compound	symmetry	theory	result
Y16Mg3Ir4Al	R3m	DFT-r2SCAN	mean Bader basin volume (Y) 22.4 Å³; mean Bader basin volume (Mg) 28.1 Å³; mean Bader basin volume (Ir) 38.4 Å³; mean Bader basin volume (Al) 48.4 Å³
C₁₀H₁₀O₇	P-1, triclinic	r²SCAN+rVV10	mean Bader basin volume (C) 8.5 Å³; mean Bader basin volume (H) 4.5 Å³; mean Bader basin volume (O) 16.4 Å³
BiCuTe2	P2/m	r²SCAN+rVV10	mean Bader basin volume (Bi) 26.2 Å³; mean Bader basin volume (Cu) 16.0 Å³; mean Bader basin volume (Te) 37.7 Å³
PbBa₄S₅	I4, tetragonal	r²SCAN+rVV10	mean Bader basin volume (Ba) 27.4 Å³; mean Bader basin volume (Pb) 27.9 Å³; mean Bader basin volume (S) 35.6 Å³